Simulation summary

With WC, we obtain for InAl2 in P-3m1 an elastic stiffness coefficient c13 of 40.59 GPa, an elastic stiffness coefficient c33 of 78.58 GPa, an elastic stiffness coefficient c44 of 1.91 GPa and a ν_VRH of 0.443.
Calculations on Sr₃As₂ (tristrontium diarsenide) in P3̄m1, trigonal with PBEsol yield an elastic stiffness coefficient c13 of 29.44 GPa, an elastic stiffness coefficient c33 of 34.55 GPa, an elastic stiffness coefficient c44 of 28.83 GPa, a ν_VRH of 0.291, a longitudinal sound velocity v_l (polycrystalline) of 3.705 km/s and a transverse acoustic velocity v_T in polycrystalline form of 2.010 km/s.
With PBEsol, we obtain for IrNaTe₂ in P6₃/mmc, hexagonal an elastic stiffness coefficient c13 of 26.72 GPa, an elastic stiffness coefficient c33 of 49.54 GPa, an elastic stiffness coefficient c44 of 1.99 GPa and a ν_VRH of 0.381.
With PBEsol, we obtain for Ga₂ZnHf in P4/mmm, tetragonal an elastic stiffness coefficient c13 of 73.54 GPa, an elastic stiffness coefficient c33 of 220.4 GPa, an elastic stiffness coefficient c44 of 68.46 GPa, a ν_VRH of 0.254, a longitudinal sound velocity v_l (polycrystalline) of 4.610 km/s and a transverse acoustic velocity v_T in polycrystalline form of 2.647 km/s.